DFT results

| Formula | Space group | Case | Method | Result |
|---|---|---|---|---|
| RhBa₂H₄ | I4/mmm, No. 139 | - | r2SCAN | atomic volume 18 Å³ per atom |
| Mg5TlGa2 | I4/mcm | - | r2SCAN | ΔHf -0.1 eV/atom |
| RuPdAs₂S₂ | P2₁, No. 4 | - | r2SCAN+rVV10 | calculated energy gap 0.5 eV |
| ZnMgO₂ | P6̄m2, No. 187 | (0001) in-plane biaxial strain of +2% | PET-MAD-S 1.6 (machine-learned potential) | average κL at 300 K 27.43 W/mK; in-plane (⊥ c) lattice thermal conductivity at 300 K 21.66 W/mK; c-axis phonon thermal conductivity κph at T = 300 K 38.98 W/mK; average κL at 300 K (isotopically pure) 28.33 W/mK |
| AlMo₂N | P6₃/mmc, No. 194 | same cell size and shape as Ti₂AlN | PBE | N(E) within ~0.2 eV of EF 0.840 states/eV per atom |
| CdBaSbF | P4/nmm, No. 129 | - | Boltzmann equation in r2SCAN+rVV10 | Tr(κL)/3 at 300 K from DFT (r2SCAN) and the Boltzmann transport equation 2.51 W/mK |
| GeSi₃O₈ | C2/m, No. 12 | - | PBEsol | lattice parameter a 8.492 Å; length of lattice vector b 5.467 Å; cell parameter along the c axis 4.258 Å; mass per unit volume 4.785 g cm⁻³; ⟨dNN⟩ 1.778 Å; conventional unit-cell parameter β 90.45 ° |
| RhAsTe | P2₁3, No. 198 | - | r2SCAN+D4 | atomic volume 20 Å³ per atom |